Within optB88-vdW, IrRhSi2 [P21/m] (remark: doubtful: the average over energy may be far from the value at the Fermi level itself, and can even change the other way) is found to have a density of states within about 0.2 eV of the Fermi energy of 0.345 states/eV per atom.
tetragonal Ti2Co2Ir2ZnAl [P-4m2, No. 115] was studied in r2SCAN meta-GGA, where its formation energy from the elements equals -0.73 eV per atom.